Simulation summary

Task: estimate the rev-vdW-DF2 result for monoclinic AlBP2 [C2/m, monoclinic].
Answer: cell volume V (16 atoms) 233.8 Å³

Q: What does PET-OMAD-S+D3(BJ) (machine-learned potential) give for BeZnGe2P2As2 [P1]?
A: The unit-cell volume (Z = 1) is 152.2 Å³.

Q: What does DFT-PBEsol give for orthorhombic CrPt2 intermetallic [Cmcm, orthorhombic]?
A: The volume of the conventional unit cell (12 atoms) is 169.7 Å³.

Task: estimate the DFT-r2SCAN result for rhombohedral YCd2AsO6 [R3, rhombohedral].
Answer: unit cell volume (hexagonal axes, Z = 3) 362.9 Å³

Q: What does SevenNet-0 (machine-learned potential) give for RhNiP [P-62m]?
A: The unit cell volume is 109.4 Å³, the number of formula units Z is 3 and the volume per atom is 12.16 Å³.

Q: What does DFT-PBEsol give for rhombohedral CsO3Cl [R3m, rhombohedral]?
A: The volume of the unit cell (hexagonal axes, Z = 3) is 289.3 Å³.

Q: What does DFT-PBEsol give for hexagonal platinum lead germanide (Pt2PbGe2) [P6_3/mmc, hexagonal]?
A: The volume of the unit cell (10 atoms) is 195.2 Å³ and the volume per atom is 19.52 Å³.

Task: estimate the AM05 result for orthorhombic LaAuZn2Ga intermetallic [F222, orthorhombic].
Answer: unit cell volume 385.6 Å³ and number of formula units Z 4

Q: What does DFT-r2SCAN give for tetragonal CrCo2Pt9 intermetallic [P4/mmm, tetragonal]?
A: The cell volume V (12 atoms) is 175.2 Å³ and the volume per atom is 14.60 Å³.

Q: What does DFT (LDA) give for rhombohedral barium copper arsenide (BaCu4As2) [R-3m, rhombohedral]?
A: The volume of the unit cell (hexagonal axes) is 354.4 Å³ and the number of formula units Z is 3.

Q: What does DFT-PBEsol give for monoclinic Co4CuAgSn8 intermetallic [C2/m, monoclinic]?
A: The unit cell volume (Z = 2) is 521.1 Å³ and the volume per atom is 18.61 Å³.

Task: estimate the revPBE result for monoclinic ZnB12O14(OH)10 [P2_1/c, monoclinic].
Answer: unit cell volume 915.6 Å³ and number of atoms in the cell 94

Task: estimate the r2SCANh result for orthorhombic indium aluminum nitride (In2AlN3) [Cmc2_1, orthorhombic].
Answer: conventional cell volume (24 atoms) 323.3 Å³

Task: estimate the DFT-PBE result for monoclinic silver lead hafnium selenide (Ag2PbHfSe4) [C2, monoclinic].
Answer: unit cell volume (16 atoms) 493.2 Å³

Q: What does DFT-PBEsol give for monoclinic Ni4Au2Ag3 intermetallic [C2/m, monoclinic]?
A: The cell volume (Z = 2) is 250.2 Å³.

Q: What does DFT-r2SCAN give for rhombohedral calcium palladium germanide (Ca2Pd3Ge) [R-3m, rhombohedral]?
A: The cell volume V (hexagonal axes) is 336.4 Å³ and the number of atoms in the cell is 18.